NbZrTiO6 (P3m1)
functional: GGA-PBE
remark: another spin order may be lower
total magnetic moment: 1.00 μB/formula unit

Hg2ZnS3 (Cmc21)
functional: r²SCAN
magnetic moment per formula unit: 0.00 μB

AuMgSc2 (Fm-3m, cubic)
functional: GGA-PBEsol
magnetic moment: 0.00 μB per formula unit

Na2Zr6O6N3 (P-31m)
functional: r²SCAN
total magnetic moment: 0.00 μB/formula unit

NiCuAsO4 (P21/c, monoclinic)
functional: PBE+U
remark: another spin order may be lower
net magnetic moment: 2.00 μB per formula unit

La2Ba3Si3 (P63/mcm, hexagonal)
functional: r²SCAN
total spin moment: 0.00 μB per formula unit

Na4GeO4 (I-4, tetragonal)
functional: r²SCAN
net moment: 0.00 μB/formula unit

GaCoFe2 (F-43m, cubic)
functional: rev-vdW-DF2
total spin moment: 5.09 μB/formula unit